Computed values

At the r²SCAN+rVV10 level, cubic La4Sb3 (I-43d) shows a magnetic moment of 0.00 μB per formula unit.
At the GAM level, orthorhombic Fe3B (Pnma) shows a magnetic moment of 6.84 μB per formula unit.
According to HSE06, Co3GeAl2 (P4/mmm) (remark: another spin order may be lower) has a magnetic moment of 2.20 μB per formula unit.
At the r²SCAN+rVV10 level, tetragonal Ag2LiAsSe4 (I-42m) shows a magnetic moment of 0.00 μB per formula unit.